| compound | space group | theory | result |
|---|---|---|---|
| ZrCrB4 | Cmmm | r2SCAN + spin-orbit coupling | orbital moments (spins along c, Cr) 0.000 μB |
| Sc5CoPt4 | P4/mmm | r2SCAN + spin-orbit coupling | orbital moments (spins along c, Co) 0.048 μB; orbital moments (spins along a, Co) 0.051 μB |
| NiPd5Zn2 | Pbam | r2SCAN + spin-orbit coupling | orbital moments (spins along b, Ni) 0.071 μB; orbital moments (spins along c, Ni) 0.073 μB |
| Sc2CoAu | P4/mmm | r2SCAN + spin-orbit coupling | orbital moments (spins along c, Sc) -0.003 μB; orbital moments (spins along c, Co) 0.049 μB; orbital moments (spins along a, Sc) -0.001 μB; orbital moments (spins along a, Co) 0.060 μB |
| Mn5Co | Cmmm | r2SCAN + spin-orbit coupling | orbital moments (spins along a, Co) 0.053 μB; orbital moments (spins along c, Co) 0.053 μB |
| La12Co6Zn | Im-3 | r2SCAN + spin-orbit coupling | orbital moments (spins along c, Co) 0.040 μB; orbital moments (spins along a, Co) 0.039 μB |
| Mn2GaSe4 | Fd-3m | r2SCAN + spin-orbit coupling | orbital moments (spins along a, Mn) 0.013 μB; orbital moments (spins along a, Se) 0.008 μB |
| Fe5CoPt4 | Pmmm | r2SCAN + spin-orbit coupling | orbital moments (spins along b, Co) 0.066 μB |
| YFeBC | P4/nmm | r2SCAN + spin-orbit coupling | orbital moments (spins along c, Y) -0.001 μB; orbital moments (spins along c, C) -0.002 μB; orbital moments (spins along a, C) 0.003 μB |
| Co2Ni6Rh | C2/m | r2SCAN + spin-orbit coupling | orbital moments (spins along [4 0 −3], Co) 0.086 μB |
| Nb2Co3Ni3 | Pmmm | r2SCAN + spin-orbit coupling | orbital moments (spins along a, Nb) -0.003 μB; orbital moments (spins along b, Nb) -0.003 μB |
| RbBa2V2F11 | I4/mmm | r2SCAN + spin-orbit coupling | orbital moments (spins along c, V) -0.002 μB; orbital moments (spins along b, V) -0.042 μB |
| Sr2Cu2FeAlO7 | Ima2 | r2SCAN + spin-orbit coupling | orbital moments (spins along c, Cu) 0.021 μB; orbital moments (spins along c, Fe) 0.013 μB; orbital moments (spins along b, Cu) 0.021 μB; orbital moments (spins along b, Fe) 0.012 μB |
| TiTaMn | Imma | r2SCAN + spin-orbit coupling | orbital moments (spins along c, Ta) -0.024 μB; orbital moments (spins along a, Ta) -0.030 μB; orbital moments (spins along a, Mn) -0.022 μB |
| Co4Rh5 | I4/mmm | r2SCAN + spin-orbit coupling | orbital moments (spins along c, Co) 0.079 μB; orbital moments (spins along a, Co) 0.083 μB |
| MnRhPdCu | Pma2 | r2SCAN + spin-orbit coupling | orbital moments (spins along c, Rh) -0.001 μB |
| ScMnRhPt | F-43m | r2SCAN + spin-orbit coupling | orbital moments (spins along a, Mn) 0.010 μB; orbital moments (spins along a, Rh) 0.028 μB; orbital moments (spins along a, Pt) 0.051 μB |
| ZrFeRh4Zn2 | P4/mmm | r2SCAN + spin-orbit coupling | orbital moments (spins along c, Zr) -0.001 μB; orbital moments (spins along a, Zr) -0.003 μB |
| BiMnSe2 | R-3m | r2SCAN + spin-orbit coupling | orbital moments (spins along c, Mn) 0.022 μB; orbital moments (spins along a, Mn) 0.023 μB |
| BaCo2AsP | I4mm | r2SCAN + spin-orbit coupling | orbital moments (spins along c, Co) 0.009 μB |
| FeTiTe3 | P21/m | r2SCAN + spin-orbit coupling | orbital moments (spins along [−0.04 1 −0.11], Fe) 0.102 μB; orbital moments (spins along [−0.04 1 −0.11], Ti) 0.000 μB; orbital moments (spins along [1 −0.37 −0.38], Fe) 0.089 μB; orbital moments (spins along [1 −0.37 −0.38], Ti) -0.016 μB |
| Zr5Fe4Rh | P4/mmm | r2SCAN + spin-orbit coupling | orbital moments (spins along c, Rh) 0.005 μB; orbital moments (spins along a, Rh) -0.004 μB |
| MnCoSi2 | P4/mmm | r2SCAN + spin-orbit coupling | orbital moments (spins along c, Mn) 0.002 μB; orbital moments (spins along c, Co) 0.004 μB; orbital moments (spins along a, Mn) 0.004 μB |
| SrCoGe | P4/nmm | r2SCAN + spin-orbit coupling | orbital moments (spins along [1 −1 0], Co) 0.076 μB; orbital moments (spins along c, Co) 0.061 μB |